DFT results

Crystal, Symmetry, Theory, Result
hexagonal Hf7N, P63/mmc, DFT-PBEsol, unit-cell volume 307.2 Å³; number of atoms in the cell 16; volume per atom 19.20 Å³
monoclinic Au5V, P2/m, SevenNet-l3i5 (machine-learned potential), unit-cell volume (Z = 1) 105.0 Å³
monoclinic Lu2YLaO6, Pm, DFT-r2SCAN, unit-cell volume (Z = 1) 139.2 Å³; volume per atom 13.92 Å³
tetragonal Ga3BP4, P-4m2, MACE-MPA-0 (machine-learned potential), unit-cell volume 146.4 Å³; number of formula units Z 1